Simulation summary

r²SCAN-L gives InAlP2 (space group I-42d) a conventional cell volume of 364.7 Å³ and a number of atoms in the cell of 16.
r²SCAN gives SrTiF4 (space group I41/amd, no. 141) a conventional cell volume of 326.4 Å³, a number of formula units Z of 4 and a volume per atom of 13.60 Å³.
PBEsol gives In3Ga3As4Sb2 (space group Cm, no. 8) a conventional cell volume (Z = 2) of 656.1 Å³ and a volume per atom of 27.34 Å³.
WC predicts that CaGa2 (space group R-3m, no. 166) has a conventional cell volume (hexagonal axes, 9 atoms) of 215.5 Å³.
MEAM (force field) predicts that Mn2Fe5Co (space group P3m1) has a conventional cell volume (8 atoms) of 94.29 Å³.
MACE-MPA-0+D3(BJ) (machine-learned potential) predicts that LaYAg2Te4 (space group P21, no. 4) has a conventional cell volume of 477.4 Å³ and a number of atoms in the cell of 16.
PBE gives Cs2CuAlBr6 (space group C2, no. 5) a conventional cell volume of 957.6 Å³, a number of atoms in the cell of 20 and a volume per atom of 47.88 Å³.
PBEsol predicts that TaW3Mo4Ru4Pt4 (space group Immm) has a conventional cell volume (Z = 2) of 472.6 Å³ and a volume per atom of 14.77 Å³.